{"formula": "trigonal Zr₁₀GeSb₆", "sg": "P-31m", "xc": "r2SCAN", "energy above hull (E_hull) [meV/atom]": 0.0, "energy of cohesion [eV atom⁻¹]": 5.35, "N(E_F) [per eV per atom]": 0.59, "bare linear specific-heat coefficient γ_b [mJ/(mol K²)]": 23.6, "mass density [g/cm^3]": 7.68, "E_form (SOC) [eV atom⁻¹]": -0.876}
{"formula": "MgMnGa", "sg": "P21/m", "xc": "r2SCAN", "energy above hull (E_hull) [meV/atom]": 24, "energy of cohesion [eV atom⁻¹]": 2.75, "N(E_F) [per eV per atom]": 0.29, "bare linear specific-heat coefficient γ_b [mJ/(mol K²)]": 2.04, "mass density [g/cm^3]": 4.80}
{"formula": "orthorhombic Sc₆Co₂Ag", "sg": "Immm", "xc": "r2SCAN", "energy above hull (E_hull) [meV/atom]": 46, "energy of cohesion [eV atom⁻¹]": 4.22, "N(E_F) [per eV per atom]": 1.07, "bare linear specific-heat coefficient γ_b [mJ/(mol K²)]": 22.59, "mass density [g/cm^3]": 4.64}
{"formula": "monoclinic Ag₆AuSn₂", "sg": "C2/c", "xc": "r2SCAN", "energy above hull (E_hull) [meV/atom]": 74, "energy of cohesion [eV atom⁻¹]": 2.98, "N(E_F) [per eV per atom]": 0.28, "bare linear specific-heat coefficient γ_b [mJ/(mol K²)]": 5.94, "mass density [g/cm^3]": 10.47, "E_form (SOC) [eV atom⁻¹]": 0.044}
{"formula": "Sr9CaSi6", "sg": "I4/m", "xc": "r2SCAN", "energy above hull (E_hull) [meV/atom]": 7, "energy of cohesion [eV atom⁻¹]": 3.38, "N(E_F) [per eV per atom]": 0.21, "bare linear specific-heat coefficient γ_b [mJ/(mol K²)]": 8.2, "mass density [g/cm^3]": 3.25}
{"formula": "NiPd4Al5", "sg": "P4/mmm", "xc": "r2SCAN", "energy above hull (E_hull) [meV/atom]": 37, "energy of cohesion [eV atom⁻¹]": 4.74, "N(E_F) [per eV per atom]": 0.31, "bare linear specific-heat coefficient γ_b [mJ/(mol K²)]": 7.4, "mass density [g/cm^3]": 7.49}
{"formula": "tetragonal SrPd₂Ga₂", "sg": "P4/nmm", "xc": "r2SCAN", "energy above hull (E_hull) [meV/atom]": 19, "energy of cohesion [eV atom⁻¹]": 3.89, "N(E_F) [per eV per atom]": 0.48, "bare linear specific-heat coefficient γ_b [mJ/(mol K²)]": 5.65, "mass density [g/cm^3]": 7.33}
{"formula": "Ta6CoRu5", "sg": "C2/m", "xc": "r2SCAN", "energy above hull (E_hull) [meV/atom]": 34, "energy of cohesion [eV atom⁻¹]": 7.35, "N(E_F) [per eV per atom]": 0.54, "bare linear specific-heat coefficient γ_b [mJ/(mol K²)]": 15.2, "mass density [g/cm^3]": 14.67, "E_form (SOC) [eV atom⁻¹]": -0.365}
{"formula": "orthorhombic BaPt₅Ge₂", "sg": "Immm", "xc": "r2SCAN", "energy above hull (E_hull) [meV/atom]": 29, "energy of cohesion [eV atom⁻¹]": 5.40, "N(E_F) [per eV per atom]": 0.33, "bare linear specific-heat coefficient γ_b [mJ/(mol K²)]": 6.32, "mass density [g/cm^3]": 14.21, "E_form (SOC) [eV atom⁻¹]": -0.589}
{"formula": "tetragonal CuAg₁₂Au₃", "sg": "P4/mmm", "xc": "r2SCAN", "energy above hull (E_hull) [meV/atom]": 26, "energy of cohesion [eV atom⁻¹]": 3.06, "N(E_F) [per eV per atom]": 0.26, "bare linear specific-heat coefficient γ_b [mJ/(mol K²)]": 9.8, "mass density [g/cm^3]": 11.92, "E_form (SOC) [eV atom⁻¹]": -0.019}
{"formula": "Ti2VPd", "sg": "P42/mmc", "xc": "r2SCAN", "energy above hull (E_hull) [meV/atom]": 66, "energy of cohesion [eV atom⁻¹]": 4.82, "N(E_F) [per eV per atom]": 1.09, "bare linear specific-heat coefficient γ_b [mJ/(mol K²)]": 10.28, "mass density [g/cm^3]": 6.85}
{"formula": "orthorhombic BaSn", "sg": "Cmcm", "xc": "r2SCAN", "energy above hull (E_hull) [meV/atom]": 0.0, "energy of cohesion [eV atom⁻¹]": 3.50, "N(E_F) [per eV per atom]": 0.25, "bare linear specific-heat coefficient γ_b [mJ/(mol K²)]": 1.20, "mass density [g/cm^3]": 5.32, "E_form (SOC) [eV atom⁻¹]": -0.849}
{"formula": "monoclinic Hf₅N₂", "sg": "C2/c", "xc": "r2SCAN", "energy above hull (E_hull) [meV/atom]": 24, "energy of cohesion [eV atom⁻¹]": 7.07, "N(E_F) [per eV per atom]": 0.56, "bare linear specific-heat coefficient γ_b [mJ/(mol K²)]": 9.17, "mass density [g/cm^3]": 13.26, "E_form (SOC) [eV atom⁻¹]": -1.161}
{"formula": "hexagonal Li₂Pd", "sg": "P6/mmm", "xc": "r2SCAN", "energy above hull (E_hull) [meV/atom]": 0.0, "energy of cohesion [eV atom⁻¹]": 2.76, "N(E_F) [per eV per atom]": 0.23, "bare linear specific-heat coefficient γ_b [mJ/(mol K²)]": 1.59, "mass density [g/cm^3]": 4.82}
{"formula": "Pd13Sn2", "sg": "P-1", "xc": "r2SCAN", "energy above hull (E_hull) [meV/atom]": 0.0, "energy of cohesion [eV atom⁻¹]": 4.28, "N(E_F) [per eV per atom]": 0.76, "bare linear specific-heat coefficient γ_b [mJ/(mol K²)]": 26.9, "mass density [g/cm^3]": 11.61, "E_form (SOC) [eV atom⁻¹]": -0.289}
{"formula": "hexagonal Ta₂V₃Ir", "sg": "P6₃/mmc", "xc": "r2SCAN", "energy above hull (E_hull) [meV/atom]": 0.0, "energy of cohesion [eV atom⁻¹]": 6.61, "N(E_F) [per eV per atom]": 0.82, "bare linear specific-heat coefficient γ_b [mJ/(mol K²)]": 11.64, "mass density [g/cm^3]": 13.01, "E_form (SOC) [eV atom⁻¹]": -0.448}